Co1 Ni1 Pd1 S4 [Imma, No. 74]
functional: r2SCAN meta-GGA
maximum ρλ over the transport axes: 20.9 ×10⁻¹⁶ Ω m²

As3 Ca2 Mg1 Rh4 [P-4m2, No. 115]
functional: r2SCAN meta-GGA
maximum ρλ over the transport axes: 23.9 ×10⁻¹⁶ Ω m²